Computed values

Crystal & Symmetry & Method & Mean α_L (100 K) [×10⁻⁶ K⁻¹] & Mean α_L (200 K) [×10⁻⁶ K⁻¹] & Mean α_L (300 K) [×10⁻⁶ K⁻¹] & Mean α_L (400 K) [×10⁻⁶ K⁻¹] & Mean α_L (500 K) [×10⁻⁶ K⁻¹] & Mean α_L (700 K) [×10⁻⁶ K⁻¹] \\
\hline
La₂Pd₂O₅ & No. 84 & r2SCAN & 4.3 & 7.3 & 8.7 & 9.3 & 9.7 & 10.0 \\
wurtzite MgTe & P63mc & r2SCAN+rVV10 & 0.7 & 4.0 & 4.9 & 5.3 & 5.5 & 5.7 \\